Simulation summary

* NiCuZn<sub>2</sub> (#65): DFT-r2SCAN ħω_p (intraband, unscreened) 7.26 eV, smallest principal value of unscreened ħω_p 5.73 eV, lowest volume plasmon energy E<sub>p</sub> 12.60 eV, Q<sub>LSP</sub> (−ε′/ε″) at 633 nm 0.51, solar absorptance α<sub>s</sub> (opaque) 31 %, daylight transmittance of a 10 nm film 31 %
* HfNi<sub>5</sub>B<sub>2</sub> (#71): DFT-r2SCAN ħω_p (intraband, unscreened) 4.14 eV, smallest principal value of unscreened ħω_p 3.17 eV, lowest volume plasmon energy E<sub>p</sub> 20.15 eV, Q<sub>LSP</sub> (−ε′/ε″) at 633 nm 0.31, solar absorptance α<sub>s</sub> (opaque) 35 %, daylight transmittance of a 10 nm film 19 %
* Hf<sub>2</sub>Si (dihafnium silicide) (#140): DFT-r2SCAN ħω_p (intraband, unscreened) 3.61 eV, smallest principal value of unscreened ħω_p 2.79 eV, lowest volume plasmon energy E<sub>p</sub> 19.05 eV, solar absorptance α<sub>s</sub> (opaque) 47 %, daylight transmittance of a 10 nm film 26 %, width of the hyperbolic region 0.00 eV
* MgZr3Zn4 (I4/mmm): DFT-r2SCAN ħω_p (intraband, unscreened) 2.87 eV, smallest principal value of unscreened ħω_p 2.43 eV, lowest volume plasmon energy E<sub>p</sub> 14.91 eV, solar absorptance α<sub>s</sub> (opaque) 44 %, daylight transmittance of a 10 nm film 21 %, width of the hyperbolic region 0.00 eV
* ordered Hf<sub>3</sub>In<sub>0.25</sub>Al<sub>0.75</sub> (#123): DFT-r2SCAN ħω_p (intraband, unscreened) 3.24 eV, smallest principal value of unscreened ħω_p 3.12 eV, lowest volume plasmon energy E<sub>p</sub> 16.80 eV, solar absorptance α<sub>s</sub> (opaque) 38 %, daylight transmittance of a 10 nm film 18 %, width of the hyperbolic region 0.00 eV
* Zr3Pd3Zn2 (P63/mcm): DFT-r2SCAN ħω_p (intraband, unscreened) 3.31 eV, smallest principal value of unscreened ħω_p 2.88 eV, lowest volume plasmon energy E<sub>p</sub> 13.00 eV, solar absorptance α<sub>s</sub> (opaque) 41 %, daylight transmittance of a 10 nm film 20 %, width of the hyperbolic region 0.00 eV
* LaNiRhGe<sub>2</sub> (#129): DFT-r2SCAN ħω_p (intraband, unscreened) 3.66 eV, smallest principal value of unscreened ħω_p 1.96 eV, lowest volume plasmon energy E<sub>p</sub> 15.35 eV, solar absorptance α<sub>s</sub> (opaque) 45 %, daylight transmittance of a 10 nm film 26 %, width of the hyperbolic region 0.00 eV
* TaWMo6 (P4/mmm): DFT-r2SCAN ħω_p (intraband, unscreened) 6.35 eV, lowest volume plasmon energy E<sub>p</sub> 10.96 eV, Q<sub>LSP</sub> (−ε′/ε″) at 633 nm 0.04, solar absorptance α<sub>s</sub> (opaque) 34 %, daylight transmittance of a 10 nm film 16 %, width of the hyperbolic region 0.00 eV
* Y<sub>2</sub>PdCu<sub>4</sub>Ga<sub>3</sub> (#115): DFT-r2SCAN ħω_p (intraband, unscreened) 5.00 eV, smallest principal value of unscreened ħω_p 3.51 eV, lowest volume plasmon energy E<sub>p</sub> 13.91 eV, Q<sub>LSP</sub> (−ε′/ε″) at 633 nm 1.4, solar absorptance α<sub>s</sub> (opaque) 29 %, daylight transmittance of a 10 nm film 45 %
* ZnIn<sub>2</sub>Bi (#160): r2SCAN+rVV10 ħω_p (intraband, unscreened) 6.34 eV, smallest principal value of unscreened ħω_p 6.14 eV, lowest volume plasmon energy E<sub>p</sub> 11.57 eV, Q<sub>LSP</sub> (−ε′/ε″) at 633 nm 0.86, solar absorptance α<sub>s</sub> (opaque) 24 %, daylight transmittance of a 10 nm film 15 %
* Hf<sub>2</sub>Cu<sub>2</sub>Zn<sub>15</sub> (#166): DFT-r2SCAN ħω_p (intraband, unscreened) 4.24 eV, smallest principal value of unscreened ħω_p 4.14 eV, lowest volume plasmon energy E<sub>p</sub> 13.44 eV, solar absorptance α<sub>s</sub> (opaque) 40 %, daylight transmittance of a 10 nm film 21 %, width of the hyperbolic region 0.00 eV
* Sr<sub>2</sub>LaPd<sub>9</sub> (#194): DFT-r2SCAN ħω_p (intraband, unscreened) 2.69 eV, smallest principal value of unscreened ħω_p 2.62 eV, lowest volume plasmon energy E<sub>p</sub> 8.70 eV, Q<sub>LSP</sub> (−ε′/ε″) at 633 nm 0.09, solar absorptance α<sub>s</sub> (opaque) 43 %, daylight transmittance of a 10 nm film 24 %
* Y2Ge2Bi (P4/mbm): DFT-r2SCAN ħω_p (intraband, unscreened) 3.79 eV, smallest principal value of unscreened ħω_p 3.41 eV, lowest volume plasmon energy E<sub>p</sub> 15.42 eV, solar absorptance α<sub>s</sub> (opaque) 41 %, daylight transmittance of a 10 nm film 23 %, width of the hyperbolic region 0.00 eV
* ZnSc3N2 (P63/mmc): DFT-r2SCAN ħω_p (intraband, unscreened) 3.12 eV, smallest principal value of unscreened ħω_p 1.57 eV, lowest volume plasmon energy E<sub>p</sub> 2.13 eV, width of the transparent window on the high-energy side of the plasmon 0.00 eV, Q<sub>LSP</sub> (−ε′/ε″) at 633 nm 0.27, solar absorptance α<sub>s</sub> (opaque) 50 %
* Hf3NbB4 (Amm2): DFT-r2SCAN ħω_p (intraband, unscreened) 4.70 eV, smallest principal value of unscreened ħω_p 3.61 eV, lowest volume plasmon energy E<sub>p</sub> 21.12 eV, solar absorptance α<sub>s</sub> (opaque) 49 %, daylight transmittance of a 10 nm film 28 %, width of the hyperbolic region 0.00 eV
* ordered Hf<sub>0.25</sub>Ti<sub>0.75</sub>N (#65): DFT-r2SCAN ħω_p (intraband, unscreened) 6.98 eV, smallest principal value of unscreened ħω_p 6.78 eV, lowest volume plasmon energy E<sub>p</sub> 2.82 eV, width of the transparent window on the high-energy side of the plasmon 0.00 eV, Q<sub>LSP</sub> (−ε′/ε″) at 633 nm 3.7, solar absorptance α<sub>s</sub> (opaque) 22 %
* Cr3Si-type V<sub>3</sub>Ni: DFT-r2SCAN ħω_p (intraband, unscreened) 2.52 eV, smallest principal value of unscreened ħω_p 2.41 eV, lowest volume plasmon energy E<sub>p</sub> 10.74 eV, Q<sub>LSP</sub> (−ε′/ε″) at 633 nm 0.35, solar absorptance α<sub>s</sub> (opaque) 32 %, daylight transmittance of a 10 nm film 13 %
* Sc2MnZnC (P4/mmm): DFT-r2SCAN ħω_p (intraband, unscreened) 3.45 eV, smallest principal value of unscreened ħω_p 3.33 eV, lowest volume plasmon energy E<sub>p</sub> 14.30 eV, solar absorptance α<sub>s</sub> (opaque) 52 %, daylight transmittance of a 10 nm film 30 %, width of the hyperbolic region 0.00 eV
* Ni2AuIn (P4/mmm): DFT-r2SCAN ħω_p (intraband, unscreened) 3.61 eV, smallest principal value of unscreened ħω_p 3.24 eV, Q<sub>LSP</sub> (−ε′/ε″) at 633 nm 0.25, solar absorptance α<sub>s</sub> (opaque) 38 %, daylight transmittance of a 10 nm film 28 %, width of the hyperbolic region 0.00 eV
* RhPd3Pt4 (I4/mmm): DFT-r2SCAN ħω_p (intraband, unscreened) 6.23 eV, smallest principal value of unscreened ħω_p 5.68 eV, Q<sub>LSP</sub> (−ε′/ε″) at 633 nm 1.0, solar absorptance α<sub>s</sub> (opaque) 20 %, daylight transmittance of a 10 nm film 17 %, width of the hyperbolic region 0.00 eV
* Y6As2P3Te (C2/m): DFT-r2SCAN ħω_p (intraband, unscreened) 3.21 eV, smallest principal value of unscreened ħω_p 3.00 eV, lowest volume plasmon energy E<sub>p</sub> 0.98 eV, interband absorption edge 1.35 eV, width of the transparent window on the high-energy side of the plasmon 0.37 eV, solar absorptance α<sub>s</sub> (opaque) 65 %
* Au<sub>6</sub>Zn<sub>2</sub>Ge (#12): DFT-r2SCAN ħω_p (intraband, unscreened) 6.45 eV, smallest principal value of unscreened ħω_p 5.94 eV, Q<sub>LSP</sub> (−ε′/ε″) at 633 nm 1.3, solar absorptance α<sub>s</sub> (opaque) 23 %, daylight transmittance of a 10 nm film 25 %, width of the hyperbolic region 0.00 eV
* ZrIr<sub>2</sub>Si<sub>2</sub> (#129): DFT-r2SCAN ħω_p (intraband, unscreened) 3.91 eV, smallest principal value of unscreened ħω_p 2.94 eV, lowest volume plasmon energy E<sub>p</sub> 21.73 eV, solar absorptance α<sub>s</sub> (opaque) 49 %, daylight transmittance of a 10 nm film 23 %, width of the hyperbolic region 0.00 eV
* Ca<sub>2</sub>AgIn<sub>5</sub> (#139): DFT-r2SCAN ħω_p (intraband, unscreened) 6.06 eV, smallest principal value of unscreened ħω_p 5.70 eV, lowest volume plasmon energy E<sub>p</sub> 11.41 eV, Q<sub>LSP</sub> (−ε′/ε″) at 633 nm 1.5, solar absorptance α<sub>s</sub> (opaque) 19 %, daylight transmittance of a 10 nm film 24 %
* AcAg<sub>2</sub>Zn<sub>3</sub> (#191): DFT-r2SCAN ħω_p (intraband, unscreened) 5.40 eV, smallest principal value of unscreened ħω_p 5.23 eV, lowest volume plasmon energy E<sub>p</sub> 11.19 eV, Q<sub>LSP</sub> (−ε′/ε″) at 633 nm 0.33, solar absorptance α<sub>s</sub> (opaque) 32 %, daylight transmittance of a 10 nm film 23 %
* Ca<sub>2</sub>Ni<sub>2</sub>Zn (#71): DFT-r2SCAN ħω_p (intraband, unscreened) 4.63 eV, smallest principal value of unscreened ħω_p 3.91 eV, lowest volume plasmon energy E<sub>p</sub> 6.16 eV, Q<sub>LSP</sub> (−ε′/ε″) at 633 nm 0.26, solar absorptance α<sub>s</sub> (opaque) 41 %, daylight transmittance of a 10 nm film 32 %
* half-Heusler MnIrSb: DFT-r2SCAN ħω_p (intraband, unscreened) 4.90 eV, lowest volume plasmon energy E<sub>p</sub> 15.63 eV, solar absorptance α<sub>s</sub> (opaque) 51 %, daylight transmittance of a 10 nm film 34 %, ⟨ε<sub>2</sub>^inter⟩ (800–2500 nm) 14
* V<sub>4</sub>AuC<sub>2</sub>As (#187): DFT-r2SCAN ħω_p (intraband, unscreened) 2.96 eV, smallest principal value of unscreened ħω_p 2.71 eV, lowest volume plasmon energy E<sub>p</sub> 16.79 eV, solar absorptance α<sub>s</sub> (opaque) 40 %, daylight transmittance of a 10 nm film 19 %, width of the hyperbolic region 0.00 eV
* LaY<sub>4</sub>Bi<sub>5</sub> (#71): r2SCAN+rVV10 ħω_p (intraband, unscreened) 1.94 eV, lowest volume plasmon energy E<sub>p</sub> 12.83 eV, solar absorptance α<sub>s</sub> (opaque) 59 %, daylight transmittance of a 10 nm film 32 %, width of the hyperbolic region 0.00 eV, ⟨ε<sub>2</sub>^inter⟩ (800–2500 nm) 9.3
* Mg<sub>6</sub>ZnIn<sub>2</sub> (#136): DFT-r2SCAN ħω_p (intraband, unscreened) 6.71 eV, lowest volume plasmon energy E<sub>p</sub> 11.40 eV, Q<sub>LSP</sub> (−ε′/ε″) at 633 nm 2.0, solar absorptance α<sub>s</sub> (opaque) 14 %, daylight transmittance of a 10 nm film 17 %, width of the hyperbolic region 0.00 eV
* Y<sub>4</sub>Ni<sub>3</sub>Si (#25): DFT-r2SCAN ħω_p (intraband, unscreened) 2.87 eV, smallest principal value of unscreened ħω_p 1.62 eV, lowest volume plasmon energy E<sub>p</sub> 13.64 eV, Q<sub>LSP</sub> (−ε′/ε″) at 633 nm 0.24, solar absorptance α<sub>s</sub> (opaque) 41 %, daylight transmittance of a 10 nm film 27 %
* TiVB<sub>3</sub> (#63): DFT-r2SCAN ħω_p (intraband, unscreened) 3.27 eV, smallest principal value of unscreened ħω_p 3.13 eV, lowest volume plasmon energy E<sub>p</sub> 23.30 eV, solar absorptance α<sub>s</sub> (opaque) 43 %, daylight transmittance of a 10 nm film 22 %, width of the hyperbolic region 0.00 eV